Task: estimate the r2SCAN meta-GGA result for monoclinic Ba₂SiZn₂ (C2/m).
Answer: incompressibility K 30.7 GPa

Q: What does r2SCAN+rVV10 with HSE06 band edges give for I4/mmm La2O2Te(101) on P42/nmc HfO2(101)?
A: The valence band discontinuity ΔEv (positive if higher in La₂O₂Te) is 3.99 eV and the conduction band discontinuity ΔEc (positive if higher in La₂O₂Te) is 0.30 eV.

Task: estimate the r2SCAN meta-GGA result for cubic Fe₄MnRu (F4̄3m).
Answer: Js 1.12 T and spin polarization of the density of states at the Fermi level -59 %

Task: estimate the DFT (PBEsol) result for rhombohedral Cd₄SSe₂Te (R3m) (biaxially strained by +2% in the (101̄0) plane).
Answer: E(ε) − E(0) 4.819 meV/atom and mean in-plane stress (negative in compression) 1.344 GPa

Q: What does r2SCAN meta-GGA give for rhombohedral CrO₆Tm₃ (R3̄)?
A: The density is 8.50 g cm⁻³ and the energy relative to competing phases is 18 meV/atom.

Q: What does r2SCAN meta-GGA give for tetragonal Ga₂O₄Sr (I4̄2d)?
A: The size of the Ga NMR quadrupolar coupling CQ is 22.9 MHz, the highest-frequency Ga NQR line is 12.3 MHz, the EFG tensor eigenvalue Vzz for O is 9.36 ×10²¹ V/m², the quadrupole asymmetry parameter for oxygen is 0.56, the size of the O NMR quadrupolar coupling CQ is 5.80 MHz and the highest-frequency O NQR line is 1.65 MHz.

Task: estimate the PET-OMAD-S (machine-learned potential) result for cubic MoRuVW (F4̄3m).
Answer: longitudinal wave velocity of the polycrystalline aggregate 5.695 km/s, speed of sound (shear waves, polycrystal) 2.905 km/s and Debye temperature ΘD from the average sound velocity 398.6 K

Task: estimate the r2SCAN meta-GGA result for La2AsTe (P4/mmm) (on the lattice of La2AsSe).
Answer: frequency of the lowest Γ-point optical mode (negative values denote imaginary frequencies) 64.52 cm^-1

Q: What does r2SCAN+rVV10 give for Ge₂₆Te₄₀Se₃₄ glass (remark: a learned potential made the glass)?
A: The harmonic phonon specific heat at 500 K is 0.254 kJ/(kg K) and the harmonic phonon specific heat at 600 K is 0.255 kJ/(kg K).

Q: What does r2SCAN+rVV10 with HSE06 band edges give for a Na-on-W substitution in 2H-S₂W (P6₃/mmc) (Δμ at the growth limit of lowest defect ΔHf) (remark: further charges may be stable)?
A: The defect formation energy at mid-gap is 3.92 eV.

Task: estimate the r2SCAN+D3(BJ) result for A15 Mo3Sn (Pm-3n) (-2% biaxial strain in the (001) plane).
Answer: average volume per atom 15.9 Å3/atom

Q: What does r2SCAN meta-GGA give for tetragonal CeNi₉Si₂ (I4₁/amd)?
A: The Ce 5d orbital occupancy per atom is 2.7, the normalized first moment of the occupied Ce 5d projected density of states about EF is -3.02 eV, the Ce 4f orbital occupancy per atom is 1.0, the normalized first moment of the occupied Ce 4f projected density of states about EF is -1.13 eV, the Ni 3d orbital occupancy per atom is 8.9 and the normalized first moment of the occupied Ni 3d projected density of states about EF is -2.11 eV.

Task: estimate the DFT-LDA result for tetragonal Se₄SnZn₂ (I4̄).
Answer: calculated bandgap 0.65 eV

Task: estimate the r2SCAN meta-GGA result for orthorhombic Hf₆Rh₅V (Pmmn).
Answer: density of states at the Fermi level 0.47 per eV per atom

Q: What does r2SCAN meta-GGA give for tetragonal Ca₅Li₄Pt₄ (I4/m)?
A: The volume-normalised absorption cross-section of a small spherical particle in water over 400–700 nm is 28 μm²/μm³ and the volume-normalised absorption cross-section of a small spherical particle in water over 700–1350 nm is 6.8 μm²/μm³.

Q: What does r2SCAN+rVV10 give for P63/mmc Co(10-10) on Fm-3m SrO(100) (remark: this method failed a lab check: work of separation)?
A: The interfacial work of separation is 1.09 J/m2.